First-principles data

When Li on Hg's site in HgCdSeS (R3m) is calculated with DD-RSH-CAM, the (0/−1) CTL above the VBM is 0.03 eV and the (0/−1) CTL below the CBM is 0.88 eV.
When iron at the magnesium position in orthorhombic Mg2GaSbN4 (Pmn2_1, orthorhombic) is calculated with r²SCAN with HSE06 band edges, the (+2/+1) CTL above the VBM is 0.14 eV, the (+2/+1) CTL below the CBM is 2.50 eV and the (+1/0) CTL above the VBM is 2.24 eV.
When oxygen at the antimony position in rhombohedral CdGaSbSe (R3m, rhombohedral) is calculated with HSE, the (+1/−1) CTL above the VBM is 0.85 eV and the (+1/−1) CTL below the CBM is 0.12 eV.
When antimony at the germanium position in orthorhombic BaGeOF4 (Pbcm, orthorhombic) is calculated with r²SCAN with HSE06 band edges, the (+1/−1) CTL above the VBM is 3.98 eV and the (+1/−1) CTL below the CBM is 2.30 eV.